{"compound": "rhombohedral Sr3InRhO6", "space_group": "R-3c, no. 167", "method": "DFT-r2SCAN", "hole eff. mass (ab plane) [m₀]": 7.7, "m_h* along c [m₀]": 1.6}
{"compound": "monoclinic V5Te4", "space_group": "C2/m, no. 12", "method": "DFT-r2SCAN", "elastic modulus c11 [GPa]": 100, "elastic modulus c12 [GPa]": 31.3, "elastic modulus c13 [GPa]": 10.9, "elastic modulus c22 [GPa]": 134, "elastic modulus c23 [GPa]": 22.2, "elastic modulus c33 [GPa]": 116}